Calculated properties

B₂NP [#160]
functional: SevenNet-l3i5 (machine-learned potential)
lowest Γ-point phonon frequency excluding acoustic modes (imaginary reported as negative): 178.8 1/cm

copper cobalt iridium sulfide (CuCoIrS₄) [#74], 193Ir nuclear gamma resonance (NGR) spectrum
functional: r2SCAN
δ(Ir) relative to metallic Ir: -0.28 mm/s

Ba2SrRuS6 [I4/m], at 1.5 GPa
functional: PBEsol
computed bandgap energy: 0.00 eV

calcium indium nitride (Ca₂InN) [#63], p-type carriers
functional: HSE06 with spin–orbit coupling
largest ratio of power factor to scattering time at 600 K: 5.3 ×10¹⁰ W/(m K² s)
largest ratio of power factor to scattering time at 900 K: 5.7 ×10¹⁰ W/(m K² s)

beryllium zinc telluride (BeZnTe₂) [#26]
functional: PBEsol
harmonic mean of the directional hole effective masses: 0.322 m_0
G_H: 30.69 GPa
isotropic Young's modulus in the Voigt–Reuss–Hill (VRH) scheme: 77.60 GPa
isotropic Poisson ratio (VRH): 0.264
speed of sound (longitudinal, polycrystalline): 4.168 km/s

Zr-W-Pt compound Zr₆WPt [#139]
functional: PET-MAD-S 1.6 (machine-learned potential)
lowest Γ-point phonon frequency excluding acoustic modes (imaginary reported as negative): 88.91 1/cm

Ti-Pb compound Ti₂Pb [#194]
functional: HSE06
remark: doubtful: the average over energy may be far from the value at the Fermi level itself, and can even change the other way
average DOS within approximately ±0.2 eV of the Fermi level: 0.279 states/eV per atom

Mg₂Cd₃S₄Se [#44], under biaxial strain of -0.75% in the (001) plane
functional: BLYP
computed bandgap energy: 1.50 eV